Computed values

According to DFT-HSE06, Ga replacing Ge or Si at the interface between Ge and the Si(001) substrate (1.69×10¹⁴ per cm²) has an energy relative to the main interface site (in place of Si, in the interior of Si) of 0.58 eV, an energy relative to the main interface site (in place of Ge, in the first atomic layer of Ge) of 0.13 eV, an energy relative to the main interface site (in place of Ge, in the second atomic layer of Ge) of 0.00 eV and an energy relative to the main interface site (in place of Ge, in the interior of Ge) of -0.11 eV.
According to DFT-HSE06, sulfur occupying the arsenic site at the boundary between the In0.5Al0.5As layer and the underlying In0.5Ga0.5As(001) (1.44×10¹⁴ per cm²) has an energy relative to the main interface site (in place of As, in the interior of In0.5Ga0.5As) of -0.02 eV, an energy relative to the main interface site (in place of As, in the first atomic layer of In0.5Ga0.5As) of 0.00 eV, an energy relative to the main interface site (in place of As, in the second atomic layer of In0.5Al0.5As) of -0.01 eV and an energy relative to the main interface site (in place of As, in the interior of In0.5Al0.5As) of 0.04 eV.